When Ni4FePt3 (#139) is calculated with PET-OMat-S (machine-learned potential), the conventional cell volume (16 atoms) is 206.6 Å³ and the volume per atom is 12.91 Å³. When Zr2As (#129) is calculated with DFT (PBEsol), the unit cell volume (Z = 2) is 115.3 Å³. When La2In3GaAl4 (#38) is calculated with MACE-MPA-0 (machine-learned potential), the unit cell volume is 472.3 Å³ and the number of atoms in the cell is 20. We ran DFT (PBEsol) on In2CuO4 (#130) (remark: not the ground state) and found that its unit-cell volume (28 atoms) is 336.9 Å³. We ran HSE06 hybrid DFT on BaSr2As2 (#164) (remark: doubtful: two programs disagree under PBEsol) and found that its conventional cell volume is 182.4 Å³ and its number of atoms in the cell is 5. We ran rigid-ion Morse (force field) on TiSiO4 (#216) and found that its cell volume (24 atoms) is 480.6 Å³. When Li2TlN (Fm-3m) is calculated with r2SCAN meta-GGA, the volume of the unit cell (16 atoms) is 217.1 Å³. We ran r2SCAN meta-GGA on Y3BeB5 (#189) and found that its unit cell volume (Z = 1) is 115.5 Å³. We ran r2SCAN meta-GGA on KNaSi2O5 (#14) and found that its conventional cell volume is 487.4 Å³ and its number of formula units Z is 4. When GaAl2N2As (P3m1) is calculated with DFT (PBEsol), the volume of the conventional unit cell (Z = 2) is 166.6 Å³. We ran r2SCAN meta-GGA on V2Sb (#139) and found that its unit cell volume is 218.6 Å³ and its number of atoms in the cell is 12. We ran r²SCAN+rVV10 on SrCuSeF (#129) and found that its volume of the conventional unit cell (8 atoms) is 142.6 Å³. We ran DFT (PBEsol) on lautite (CuAsS) (#62) and found that its unit cell volume (Z = 4) is 228.4 Å³ and its volume per atom is 19.03 Å³. We ran PBE+D3(BJ) on wurtzite ZnTe (P63mc) and found that its unit cell volume is 111.9 Å³ and its number of atoms in the cell is 4. When Sc2PdAg (#123) is calculated with rMS-RPBEl, the unit cell volume (Z = 1) is 77.00 Å³. We ran r2SCAN meta-GGA on Mg2Si5O12 (P2/c) and found that its unit cell volume (38 atoms) is 430.2 Å³.